First-principles data

| Formula | System | Method | Remark | Result |
|---|---|---|---|---|
| Sb in place of Si at the interface of MoSi2(110) on Si(111) | 1.95×10¹⁴ per cm² | hybrid DFT (HSE06) | the contact is strongly strained; an idealized interface; the same calculation in r2SCAN failed its lab check | E(Si site, interior of Si) − E(main interface site) 0.93 eV; ΔE (substituting for Si in Si atomic layer 3, relative to the main interface site) 0.76 eV; site energy w.r.t. the main interface site (substituting for Si, 1st MoSi2 atomic layer) 0.00 eV; dopant energy on the Si sublattice deep inside MoSi2, relative to the primary interface site 2.40 eV |
| Se-doped MoSi2(001)/Si(110) interface (Se on Si site) | 1.59 x 10^14 cm^-2 | hybrid DFT (HSE06) | the contact is strongly strained; an idealized interface; the same calculation in r2SCAN failed its lab check | E(Si site, interior of Si) − E(main interface site) 1.68 eV; dopant energy on the Si lattice site in the second Si atomic layer from the interface, relative to the primary interface site 0.36 eV; energy change on moving the impurity from the main interface site to a substitutional site in the first silicon atomic layer 0.00 eV; dopant energy on the Si sublattice deep inside MoSi2, relative to the primary interface site 1.61 eV |